Simulation summary

[r2SCAN+rVV10] amorphous Si57Sr20Ca15Al8 oxynitride with 51% N (remark: a learned potential made the glass): density = 3.262 g/cm³, Young's modulus = 107.516 GPa, mean coordination of the cations = 4.835, mean bond length = 2.115 Å, formation energy = -2.161 eV/atom
[r2SCAN+U] Ga₇AlMo₈O₃₂ in Fmm2, #42: bulk modulus = 222 GPa
[DFT (r2SCAN)] Ti₃CS₃ in P2₁/m, #11: reflectance (450 nm) = 31 %, reflectance (550 nm) = 38 %, reflectance (633 nm) = 42 %, reflectance (650 nm) = 42 %
[DFT (r2SCAN)] Pd₇In in I4/mmm, #139: electrons per atom (filled shells, Pd 4d) = 9.3, band centre from the Fermi level (filled shells, Pd 4d) = -2.47 eV, electrons per atom (filled shells, In 5s) = 1.1, band centre from the Fermi level (filled shells, In 5s) = -6.34 eV, electrons per atom (filled shells, In 5p) = 1.9, band centre from the Fermi level (filled shells, In 5p) = -3.71 eV
[DFT-PBEsol] Y₃GaN in Pm3̄m, #221: lowest optical phonon at the zone centre (negative if imaginary) = 108.2 cm⁻¹, electron-phonon coupling constant λ = 0.228, electrons' mean free path at 300 K = 9.338 nm
[perturbation theory (r2SCAN)] In₂Se₃ in Cc, #9, temperature: 600, bands: hse06, carriers: electrons, doping: 19: electronic permittivity, as AMSET was given it = 8.5
[MACE-MPA-0 (machine-learned potential)] Pd₂GeO₆, neutral oxygen vacancy (next to 2 Ge and 1 Pd) in a sheet, 27-atom supercell, referenced to the pure elements: formation energy = 1.72 eV
[DFT (r2SCAN)] Sc2Ir2Zn in Immm: states at Fermi level with spin-orbit coupling = 0.54 per eV per atom, cohesive energy with spin-orbit coupling = 5.30 eV/atom
[r2SCAN+U] La₅Ti₄O₁₅ in P2₁/c, #14: elastic constant (C44) = 49.9 GPa, elastic constant (C55) = 55.0 GPa, elastic constant (C66) = 82.0 GPa, elastic constant (C15) = 6.3 GPa, elastic constant (C25) = 7.1 GPa, elastic constant (C35) = 5.3 GPa
[DFT (r2SCAN)] BaNi₂Si₂ in Cmcm, #63: resistivity at 300 K (a) = 25 μΩ cm, resistivity at 300 K (b) = 28 μΩ cm, resistivity at 300 K (c) = 26 μΩ cm
[DFT (r2SCAN)] Cu₂O in Cmcm, #63, neutral copper vacancy, 4c site (0, 0.31, 0.25), under Cu-rich conditions: unrelaxed formation energy = 0.23 eV
[r2SCAN with HSE06 band edges] AgHg₂AlS₄ in I4̄2m, #121, substitutional nickel impurity at the aluminum site, growth conditions most conducive to defect formation (remark: further charges may be stable): formation energy with Fermi level in mid gap = 0.75 eV
[DFT (r2SCAN)] CaOs₂O₆ in P3̄1m, #162: Neel temperature = 331 K, mean field temperature = 788 K, Curie Weiss temperature = -1040 K, magnon bandwidth = 159 meV, fastest magnon speed = 57 km/s, slowest magnon speed = 13 km/s
[HSE06+SOC] WMo₂Te₆ in P3m1, #156: undoped Seebeck coefficient (a, 600 K) = 124 μV/K, undoped Seebeck coefficient (a, 900 K) = 51 μV/K
[DFT-PBEsol] Cd₃Zn₂Se₂Te₃(112̄0) slab in R3m, #160, slab thickness = 6.5 Å: surface energy = 0.32 J/m²
[DFT (r2SCAN)] Mn₂Ge in P6₃/mmc, #194, at T = 300 K (remark: metallic, and in good metals electrons carry most of the heat; the lattice part leaves out scattering by electrons, so may be too high): lattice thermal conductivity (a) = 3.7 W/(m K), lattice thermal conductivity (b) = 3.7 W/(m K), lattice thermal conductivity (c) = 6.5 W/(m K)
[DFT (r2SCAN)] Ba₂GaSi in Amm2, #38: field gradient Vzz (Ga) = 3.67 ×10²¹ V/m², field gradient's asymmetry (Ga) = 0.60, quadrupole coupling size (Ga) = 15.2 MHz, highest NQR line (Ga) = 8.02 MHz, field gradient Vzz (Si) = -1.77 ×10²¹ V/m², field gradient's asymmetry (Si) = 0.92
[r2SCAN+U] ErCrO₃ in Pnma, #62: Neel temperature without 4f moments = 61 K, mean field temperature without 4f moments = 86 K, Curie Weiss temperature without 4f moments = -89 K, magnon bandwidth = 16 meV, fastest magnon speed = 5.4 km/s, slowest magnon speed = 4.3 km/s
[DFT (r2SCAN)] Ba₃GeO₅(100) slab in I4/mcm, #140, Ba-terminated, with 2 O beneath: outer atoms move out from slab middle (Ba) = -0.18 Å
[r2SCAN+rVV10] NaIBr₃ in P1̄, #2: electron mass (at 8° from the normal to the ac plane) = 0.77 m_e, electron mass (at 17° from the normal to the bc plane) = 12 m_e, electron mass (at 8° from c) = 24 m_e
[r2SCAN+rVV10] amorphous Al92Zr8 oxide (remark: a learned potential made the glass): harmonic heat capacity (100 K) = 0.206 J/(g K), harmonic heat capacity (150 K) = 0.368 J/(g K), harmonic heat capacity (200 K) = 0.513 J/(g K), harmonic heat capacity (250 K) = 0.632 J/(g K), harmonic heat capacity (300 K) = 0.726 J/(g K), harmonic heat capacity (400 K) = 0.855 J/(g K)
[DFT (r2SCAN)] Cs₄Hg₃Zn₃Ge₂Se₁₂ in C2, #5: lattice thermal conductivity along a at 300 K by the Boltzmann equation in r2SCAN = 0.31 W/(m K), lattice thermal conductivity along b at 300 K by the Boltzmann equation in r2SCAN = 0.30 W/(m K), lattice thermal conductivity along c at 300 K by the Boltzmann equation in r2SCAN = 0.21 W/(m K), free path beyond which half of the heat is carried at 300 K by the Boltzmann equation in r2SCAN = 25.2 nm, mean lattice thermal conductivity with one isotope of each element at 300 K by the Boltzmann equation in r2SCAN = 0.27 W/(m K), share of the heat-carrying phonons' scattering that is by four-phonon collisions at 300 K by the Boltzmann equation in r2SCAN = 20.6 %
[DFT (r2SCAN)] Ta₃Nb₄Ni₆ in R3̄m, #166: interband ε2 (0.5 eV) = 133, interband ε2 (0.75 eV) = 94, interband ε2 (1 eV) = 54, interband ε2 (1.25 eV) = 41, interband ε2 (1.5 eV) = 34, interband ε2 (2 eV) = 24
[r2SCAN+rVV10] Mg₁₀Cd₄SnTe₁₆ in Pma2, #28: formation energy = -0.80 eV per atom